Calculated properties

[PBE0] m-zirconium dioxide, gallium-tantalum pair (Ga_Zr–Ta_Zr): binding energy (positive if they attract) (Ga_Zr(0) + Ta_Zr(+1) → Ga_Zr–Ta_Zr(+1)) = 0.13 eV, binding energy (positive if they attract) (Ga_Zr(-1) + Ta_Zr(+1) → Ga_Zr–Ta_Zr(0)) = 0.36 eV, binding energy (positive if they attract) (Ga_Zr(-1) + Ta_Zr(0) → Ga_Zr–Ta_Zr(-1)) = 0.12 eV
[r²SCAN] 3C-silicon carbide, boron-hydrogen pair (B_Si–H_i): binding energy (positive if they attract) (B_Si(-1) + H_i(+1) → B_Si–H_i(0)) = 2.33 eV
[r²SCAN] beta-gallium(III) oxide (C2/m), fluorine-zinc pair (F_O–Zn_Ga): binding energy (positive if they attract) (F_O(+1) + Zn_Ga(0) → F_O–Zn_Ga(+1)) = 0.45 eV, binding energy (positive if they attract) (F_O(+1) + Zn_Ga(-1) → F_O–Zn_Ga(0)) = 0.89 eV
[HSE] monoclinic HfO2 (P21/c), Si on Hf's site next to Y on Hf's site (remark: the host may rearrange around Y_Hf(+1)): binding energy (positive if they attract) (Fermi level at the host's own trapped hole's level) = 0.56 eV
[HSE] low quartz (silica), magnesium-copper pair (Mg_Si–Cu_i) (remark: Mg_Si–Cu_i(0) can rearrange into a lower defect; Mg_Si–Cu_i can rearrange into a lower defect): binding energy (positive if they attract) (Mg_Si(-1) + Cu_i(+1) → Mg_Si–Cu_i(0)) = 3.90 eV